Simulation summary

DFT-r2SCAN predicts that β-platinum dioxide (space group Pnnm) has a Pt-projected mean phonon frequency of 206 cm⁻¹ and an O-projected mean phonon frequency of 534 cm⁻¹. r²SCAN+rVV10 gives orthorhombic ordered Mg0.5Zn0.5Te (space group Pmn21) a Mg-projected mean phonon frequency of 234 cm⁻¹, a Zn-projected mean phonon frequency of 135 cm⁻¹ and a Te-projected mean phonon frequency of 104 cm⁻¹. DFT-r2SCAN gives CsCl-type AgLi a Li-projected mean phonon frequency of 327 cm⁻¹ and an Ag-projected mean phonon frequency of 72 cm⁻¹. r²SCAN+U predicts that zinc-blende cobalt(II) oxide (space group F-43m) has a Co-projected mean phonon frequency of 200 cm⁻¹ and an O-projected mean phonon frequency of 448 cm⁻¹. r²SCAN+rVV10 predicts that rhombohedral InZnAsSe (space group R3m) has a Zn-projected mean phonon frequency of 133 cm⁻¹, an In-projected mean phonon frequency of 129 cm⁻¹, an As-projected mean phonon frequency of 183 cm⁻¹ and a Se-projected mean phonon frequency of 144 cm⁻¹. r²SCAN+U predicts that perovskite VTbO3 (space group Pnma) has a Tb-projected mean phonon frequency of 135 cm⁻¹, a V-projected mean phonon frequency of 312 cm⁻¹ and an O-projected mean phonon frequency of 436 cm⁻¹. DFT-r2SCAN gives G-phase Ni16Zr6Ge7 a Zr-projected mean phonon frequency of 163 cm⁻¹, a Ni-projected mean phonon frequency of 190 cm⁻¹ and a Ge-projected mean phonon frequency of 198 cm⁻¹. DFT-r2SCAN predicts that rhombohedral SrScB2O6 (space group R-3) has a phonon band center of 456 cm⁻¹, a Debye temperature θD from the average phonon frequency of 874 K, a largest phonon band gap of 256 cm⁻¹, a zero-point energy (ZPE) of 84.7 meV/atom and a specific isochoric heat capacity cv at T = 298 K of 0.689 kJ/(kg K).